{"formula": "V3Co2SiO", "sg": "Fd-3m", "xc": "r2SCAN, harmonic, at constant volume", "harmonic heat capacity C_V at 298 K (r2SCAN) [J/(mol K)]": 146.3}
{"formula": "YRhPd4", "sg": "Cmmm", "xc": "DFT-r2SCAN", "ΔE_hull [meV/atom]": 130, "cohesive energy [eV per atom]": 4.79, "DOS at the Fermi level [per eV per atom]": 0.77, "bare Sommerfeld coefficient [mJ/(mol K²)]": 10.98, "crystallographic density D_x [g/cm3]": 9.80}
{"formula": "YInS3", "sg": "Pnma, #62", "case": "element: In", "xc": "r2SCAN, harmonic", "first phonon band gap edge ratio from r2SCAN (upper/lower, 1 when there is no gap)": 1, "vibrational zero-point energy at the r²SCAN level [meV/atom]": 34.6, "r2SCAN vibrational entropy at 298 K [J/(mol K)]": 157.5, "mean force constant of In (r2SCAN) [N/m]": 123, "single-axis r.m.s. atomic displacement √⟨u²⟩ of In at T = 0 K (r2SCAN meta-GGA) [Å]": 0.0396, "single-axis r.m.s. atomic displacement √⟨u²⟩ of In at T = 298 K (r2SCAN meta-GGA) [Å]": 0.0936}
{"formula": "Ca5MnSe6", "sg": "C2/m, #12", "xc": "r2SCAN+rVV10", "heat capacity at 50 K and constant volume [J/(mol K)]": 96, "heat capacity at 100 K and constant volume [J/(mol K)]": 205, "heat capacity at 200 K and constant volume [J/(mol K)]": 270, "heat capacity at 298 K and constant volume [J/(mol K)]": 286, "heat capacity at 600 K and constant volume [J/(mol K)]": 295, "heat capacity at 1000 K and constant volume [J/(mol K)]": 298}